crystal & space group & case & measured & method & remark & result \\
\hline
tetragonal Cu6EuP2 & P4/mmm & - & - & r2SCAN meta-GGA & - & absorptive part of the interband relative permittivity at 3 eV 8.4; absorptive part of the interband relative permittivity at 5 eV 6.6 \\
CaIr4Si3 & P4/mmm & - & - & r2SCAN meta-GGA & - & electric field gradient (EFG) V$_{zz}$ at calcium nuclei -2.86 ×10²¹ V/m²; (V$_{xx}$ − V$_{yy}$)/V$_{zz}$ at the Ca site 0.00; absolute value of the nuclear quadrupole coupling constant of calcium 2.82 MHz; highest NQR transition frequency for Ca 0.604 MHz \\
strontium yttrium tantalate (Sr$_2$YTaO$_6$) & P2$_1$/c, no. 14 & hole carriers & - & HSE06 with spin–orbit coupling & The holes are so heavy that they may hop rather than move in bands, which the calculation assumes & Seebeck coefficient S at T = 600 K and doping concentration 1e+18 cm⁻³ 866 μV K⁻¹; Seebeck coefficient S at T = 600 K and doping concentration 1e+19 cm⁻³ 668 μV K⁻¹; Seebeck coefficient S at T = 600 K and doping concentration 1e+20 cm⁻³ 469 μV K⁻¹; Seebeck coefficient S at T = 600 K and doping concentration 1e+21 cm⁻³ 271 μV K⁻¹ \\
GaY$_6$P$_2$S$_3$ & C2/m, no. 12 & - & - & r2SCAN meta-GGA & - & reflectivity (450 nm) 27 %; reflectivity (550 nm) 26 %; reflectivity (633 nm) 33 %; reflectivity (650 nm) 35 % \\
mercury(II) hydroxide nitrate (Hg(NO$_3$)(OH)) & P2$_1$/c, no. 14 & Ag$_{\mathrm{Hg}}$ & - & r2SCAN+rVV10 with HSE06 band edges & - & E$_{ZPL}$ (hole capture, initial charge -1) 2.16 eV \\
zinc-blende cadmium telluride & F$\bar{4}$3m, no. 216 & uniaxially strained by +1.5% along [110] & unstrained CdTe (F-43m): band gap = 1.44 eV (298 K) & PBEsol+D3(BJ) & - & theoretical direct gap E$_g$,dir 0.699 eV \\
AlFe$_2$Hf$_2$ & Immm, no. 71 & - & - & r2SCAN meta-GGA & - & N(E$_F$) 0.53 per eV per atom \\
CrMnCa$_2$O$_6$ & P$\bar{1}$, no. 2 & - & - & r2SCAN+U & - & shear modulus of elasticity 104 GPa; Young's modulus of elasticity 264 GPa; Poisson ratio (ν) 0.27; mass density 4.52 g cm⁻³; bulk modulus B 195 GPa; universal anisotropy index A^U 0.11 \\
ordered Mg$_{0.5}$Zn$_{0.5}$Se & Pmc2$_1$, no. 26 & (110) facet, MgZnSe$_2$ termination above MgZnSe$_2$, from the bulk band edges & - & r2SCAN+rVV10 & - & surface ionization energy 6.27 eV \\
Al3BN4 & Cm & - & - & GW (G₀W₀@r2SCAN) & - & theoretical minimum direct band gap 5.96 eV; QP weight at the VBM 0.80; Z(CBM) 0.83 \\
GaScCa & Pnma, no. 62 & - & - & r2SCAN meta-GGA & - & electron density-of-states effective mass 0.55 mₑ; N$_c$ at room temperature 1e+19 cm^-3; energy difference between the first and second conduction bands 0.35 eV; effective mass (holes) 1.2 mₑ; hole density-of-states effective mass 4.2 mₑ; effective valence band density of states (300 K) 2.1e+20 cm^-3 \\
RhV & Cmmm, no. 65 & - & - & r2SCAN meta-GGA & - & heat of formation -0.44 eV per atom \\
TaYEu$_2$O$_7$ & Cmcm, no. 63 & - & - & r2SCAN meta-GGA & - & effective valence band density of states (300 K) 9.3e+19 cm^-3; spacing between the uppermost valence band and the next one of like spin 0.14 eV; absolute energy difference between the majority- and minority-spin VBMs 0.90 eV \\
Zn$_{17}$La$_2$ & R$\bar{3}$m, no. 166 & (11$\bar{2}$0) facet, a half layer of Zn termination above Zn and, on the other side, a half layer of Zn termination above La$_2$Zn$_5$ & - & r2SCAN meta-GGA & - & γ$_{avg}$ 1.21 J m-2; mean tensile surface stress τ (in-plane average) 1.0 N/m \\
V$_2$CsBr$_8$ & P$\bar{1}$, no. 2 & - & - & r2SCAN+U+rVV10 & - & PDOS(E$_F$) of vanadium 3d orbitals per eV per atom of V 1.23; PDOS(E$_F$) of bromine 4p orbitals per eV per atom of Br 0.24 \\
AgCuPtMg$_3$Y$_3$ & P$\bar{6}$, no. 174 & - & - & r2SCAN meta-GGA & - & Re ε$_r$ at 633 nm wavelength -9.0; imaginary part of the dielectric constant at a wavelength of 633 nm 16 \\
CdMg$_2$Te$_3$ & Cc, no. 9 & Te$_{\mathrm{Cd}}$ & - & r2SCAN+rVV10 with HSE06 band edges & - & E(−1/−2) - E$_{VBM}$ 1.86 eV; E$_{CBM}$ - E(−1/−2) 0.85 eV \\
Sc$_2$Y$_2$Se$_3$S & Pm, no. 6 & -2% (001) biaxial strain & - & HISS & - & cell volume per atom 20.8 Å3/atom \\
Sr3SnS & Pm-3m & - & - & r2SCAN meta-GGA & - & mass density 3.825 g cm⁻³; average distance from each atom to its closest neighbor 3.054 Å; unit-cell parameter a 5.642 Å; S-site bond length averaged over the 6 nearest neighbours 2.821 Å \\
PtSTe/Mo$_{0.5}$W$_{0.5}$S$_2$ van der Waals heterostructure & - & - & - & r2SCAN+rVV10 with HSE06 band edges & - & conduction band offset E$_c$(PtSTe) − E$_c$(Mo$_{0.5}$W$_{0.5}$S$_2$) 0.189 eV \\
triclinic C10H10AuN2Se8 & #2 & - & - & rVV10 & - & Hill shear modulus 6.89 GPa; aggregate Young's modulus Y (VRH) 17.96 GPa; Poisson's ratio (Hill) 0.303 \\
SrLi$_2$GeO$_2$S$_2$ & C2, no. 5 & - & - & r2SCAN meta-GGA & - & number of 4s electrons per germanium atom in filled states 0.8; centre of gravity of the occupied Ge 4s states with respect to the top of the valence band -7.63 eV; number of 4p electrons per germanium atom in filled states 1.6; centre of gravity of the occupied Ge 4p states with respect to the top of the valence band -4.87 eV; number of 2p electrons per oxygen atom in filled states 5.2; centre of gravity of the occupied O 2p states with respect to the top of the valence band -2.28 eV \\
CoLaP & I4$_1$md, no. 109 & - & - & r2SCAN meta-GGA & - & T$_{CW}$ 395 K \\
Ca2Al2Te5 & P-3m1 & +0.8% biaxial strain in the (0001) plane & - & HSE06+D3 & - & ε$_⊥$ (normal to the (0001) plane) -0.500 % \\
Zn$_3$Cd$_3$S$_4$Se$_2$ & P3m1, no. 156 & - & - & PET-MAD-S 1.6 (machine-learned potential) & - & lowest zone-centre optic mode frequency (negative when imaginary) 27.46 1/cm; mean κ$_{lat}$ (T = 300 K) 6.994 W/(m·K); κ$_{lat}$ ⊥ c at room temperature 7.495 W/(m·K); lattice thermal conductivity κ$_L$ along c at room temperature 5.992 W/(m·K); isotropic average of the lattice thermal conductivity tensor at room temperature in the absence of isotopic disorder 7.255 W/(m·K) \\
Bi2W2O9 & Pbcn & - & - & r2SCAN meta-GGA & - & heat of formation -1.99 eV per atom \\
Al$_2$Ga$_2$AuCu & R$\bar{3}$m, no. 166 & - & - & r2SCAN meta-GGA & - & mass density 7.41 g cm⁻³; decomposition energy (negative if stable) 42 meV atom⁻¹; cohesive energy (E$_{coh}$) 3.61 eV per atom; density of states at the Fermi energy 0.28 per eV per atom \\
HgNa$_2$SiO$_4$ & Pc, no. 7 & - & - & DD-RSH-CAM with spin-orbit coupling & - & theoretical band gap E$_g$ 5.02 eV \\
ordered Ba$_{0.25}$Sr$_{0.5}$Ca$_{0.25}$ & Fm$\bar{3}$m, no. 225 & (111) facet, Sr termination above Ca and, on the other side, Ba termination above Sr & - & r2SCAN meta-GGA & - & γ$_{avg}$ 0.46 J m-2; mean tensile surface stress τ (in-plane average) 0.3 N/m \\
In$_2$Ba$_4$Te$_2$Se$_5$ & P4/mbm, no. 127 & V$_{\mathrm{Te}}$, in the growth limit that most favours this defect & - & r2SCAN+rVV10 with HSE06 band edges & further charges may be stable & formation energy (charge +2, Fermi level at VBM) 0.08 eV; formation energy (charge +1, Fermi level at VBM) 0.73 eV; formation energy (charge 0, Fermi level at VBM) 1.17 eV; formation energy (charge -1, Fermi level at VBM) 3.12 eV; formation energy (charge -2, Fermi level at VBM) 5.17 eV \\
BaB$_2$Se$_4$ & Cccm, no. 66 & - & - & r2SCAN+rVV10 & - & m$_h$* along b 0.57 mₑ; effective hole mass along the crystallographic c axis 0.82 mₑ; a-axis hole effective mass 0.85 mₑ \\
pentavanadium trisilicide (V$_5$Si$_3$) & P6$_3$/mcm, no. 193 & dilute Cu impurity & - & r2SCAN meta-GGA & it replaces V; with a chemical potential of -0.6 eV for the replaced atom & solution energy E$_{sol}$ (elemental solute reference) 0.95 eV \\